First-principles data

formula, space group, theory, BSE-calculated cross-section σ at the first peak of the phosphorus K-edge NEXAFS spectrum [Mb]
Si2PF11, P3m1, the Bethe-Salpeter equation for an X-ray absorption spectrum (on r²SCAN's bands), 1.302
(BF3)2(PF3), P3m1, the Bethe-Salpeter equation for an X-ray absorption spectrum (on r²SCAN's bands), 1.273